Crystal, Symmetry, experiment, Theory, Heat capacity at constant volume (50 K) [J/(mol K)], Heat capacity at constant volume (100 K) [J/(mol K)], Heat capacity at constant volume (200 K) [J/(mol K)], Heat capacity at constant volume (298 K) [J/(mol K)], Heat capacity at constant volume (600 K) [J/(mol K)], Heat capacity at constant volume (1000 K) [J/(mol K)]
rhombohedral NaBa3RuO6, No. 167, -, r2SCAN meta-GGA, 52, 119, 199, 233, 263, 270
hexagonal barium aluminum borate difluoride (BaAl(BO3)F2), No. 176, -, r2SCAN meta-GGA, 28.0, 62.4, 109.6, 137.6, 175.2, 188.8
rhombohedral Mn3B7O13F, No. 161, -, r2SCAN+U, 29, 101, 228, 326, 487, 552
YBi2FeO6, R3, -, r2SCAN+U, 47, 102, 176, 209, 238, 245
ilmenite-type LiNbO3, R-3, "LiNbO3 (R3c): heat capacity 96 J/(mol K) (single crystal, 298 K, near-stoichiometric composition)", r2SCAN meta-GGA, 10.5, 36.5, 74.5, 94.5, 115.0, 121.0
Ba2HfZrN4, P4mm, -, r2SCAN meta-GGA, 45.6, 90.4, 140.0, 164.0, 188.8, 195.2
B1 zinc monoxide (ZnO), -, "ZnO (hexagonal, P63mc): heat capacity 40.2 J/(mol K) (single crystal)", r2SCAN meta-GGA, 6.4, 20.4, 36.2, 42.6, 47.8, 49.2
ullmannite-type NiSbSe, -, -, r2SCAN meta-GGA, 21.9, 50.1, 67.2, 71.1, 73.8, 74.4